Computed values

Task: estimate the r2SCAN result for Mg5Zn (space group Cm).
Answer: zinc electric field gradient (Vzz) 0.98 ×10²¹ V/m², asymmetry parameter of the electric field gradient at Zn 0.69, magnitude of the Zn quadrupole coupling constant 2.90 MHz and highest Zn NQR frequency 0.807 MHz

Task: estimate the r2SCAN result for U2In3Sn3 (space group Pmmm).
Answer: mean Bader atomic volume of uranium 23.6 Å^3, mean Bader atomic volume of indium 24.5 Å^3 and mean Bader atomic volume of tin 27.1 Å^3

Q: What does r2SCAN give for Ag₂MgF₄ (space group No. 65)?
A: The mean Bader atomic volume of silver is 18.0 Å^3, the mean Bader atomic volume of magnesium is 4.4 Å^3 and the mean Bader atomic volume of fluorine is 12.7 Å^3.

Q: What does HSE06 give for the carbon-chlorine pair (C_Al–Cl_O) in alpha-Al₂O₃ (remark: C_Al–Cl_O can rearrange into a lower defect)?
A: The metastable acceptor level (0/−) above Ev is 5.50 eV and the metastable acceptor level (0/−) below Ec is 2.61 eV.

Q: What does r2SCAN+rVV10 give for CsTlPaCl6 (space group P-31c)?
A: The net magnetic moment μ is 0.11 μB per atom.

Q: What does r2SCAN give for the (210) surface of AlIr2O6 (space group Pbcn)?
A: The surface energy per unit area is 1.60 J/m².

Task: estimate the r2SCAN result for a (010)-oriented surface of Sc₃TeSe (space group No. 11) (3.9 Å thick film).
Answer: vacuum work function 3.20 eV

Q: What does r2SCAN+rVV10 shifted to the HSE06 gap give for NaAgPuCl5 (space group C2/c)?
A: The n∞ is 1.71, the electronic dielectric constant is 2.94, the n(589 nm) is 1.74, the zero-frequency electronic birefringence Δn(0) is 0.042, the birefringence Δn at 589 nm is 0.047 and the V-number is 39.